DFT results

With r2SCAN+rVV10 with HSE06 band edges, we obtain for Pr on Na's site in Na14Mg2Te9 in P-3 (site 6g at 0.02 0.35 0.09, in the growth that favours it most) (remark: further charges may be stable) a midgap formation energy of 0.84 eV.
With r2SCAN+U, we obtain for Fe2O11Te4 in P2_1/c, no. 14 a spacing between the uppermost valence band and the next one of like spin of 0.00 eV.